First-principles data

We ran r2SCAN shifted to the HSE06 gap + spin-orbit coupling on CaSc2Te4 [Imma] and found that its calculated excess of the optical onset over the energy gap is 0.88 eV, its lowest photon energy with direct absorption coefficient α_dir ≥ 10 μm⁻¹ is 2.02 eV, its direct optical absorption coefficient α at λ = 589 nm is 13 per μm and its ideal PCE at 0.5 μm absorber thickness (direct transitions only) is 12.9 %.
When MgMnV2O6 [C2/c] is calculated with r2SCAN+U shifted to the HSE06 gap, the calculated excess of the optical onset over the energy gap is 0.10 eV, the lowest photon energy with direct absorption coefficient α_dir ≥ 10 μm⁻¹ is 2.49 eV, the direct optical absorption coefficient α at λ = 589 nm is 0.00 per μm and the ideal PCE at 0.5 μm absorber thickness (direct transitions only) is 15.2 %.
When Cs2Li2ThTe4 [C2/m] is calculated with r2SCAN+rVV10 shifted to the HSE06 gap, the calculated excess of the optical onset over the energy gap is 0.30 eV, the lowest photon energy with direct absorption coefficient α_dir ≥ 10 μm⁻¹ is 3.10 eV, the direct optical absorption coefficient α at λ = 589 nm is 0.11 per μm and the ideal PCE at 0.5 μm absorber thickness (direct transitions only) is 14.8 %.
When Cs3AlAs2 [P2_1/c] is calculated with r2SCAN+rVV10 shifted to the HSE06 gap, the calculated excess of the optical onset over the energy gap is 0.34 eV, the lowest photon energy with direct absorption coefficient α_dir ≥ 10 μm⁻¹ is 2.51 eV, the direct optical absorption coefficient α at λ = 589 nm is 2.1 per μm and the ideal PCE at 0.5 μm absorber thickness (direct transitions only) is 21.2 %.